Calculated properties

Calculations on Ta2MnNi (space group No. 123) with r²SCAN yield a unit cell volume (4 atoms) of 56.91 Å³ and a volume per atom of 14.23 Å³. With r2SCAN+U, we obtain for Zn2WO4 (space group C2/c) a conventional cell volume (28 atoms) of 374.6 Å³. Calculations on Ga2SbBi (space group No. 122) with PET-MAD-S 1.6+D3(BJ) (machine-learned potential) yield a unit-cell volume of 479.7 Å³ and a number of formula units Z of 4. With r²SCAN, we obtain for Mg2CdHg4S7 (space group No. 160) a cell volume V (hexagonal axes, 42 atoms) of 1048 Å³.